Simulation summary

- CaLa2ScBi4 (P2/m): r2SCAN+rVV10 electron occupation of the 5d subshell per lanthanum atom 2.0, electron occupation of the 4f subshell per lanthanum atom 0.2, normalized first moment of the occupied La 4f projected density of states about EF -0.78 eV, electron occupation of the 3d subshell per scandium atom 1.7, normalized first moment of the occupied Sc 3d projected density of states about EF -1.20 eV, electron occupation of the 6s subshell per bismuth atom 1.7